Task: estimate the DFT-r2SCAN result for Ga3IrLa (I4mm).
Answer: c-axis resistivity–mean free path product 22.38 10⁻¹⁶ Ω m²

Q: What does DFT-PBEsol give for Ru2Al3 (I4/mmm)?
A: The c-axis resistivity–mean free path product is 30.63 10⁻¹⁶ Ω m².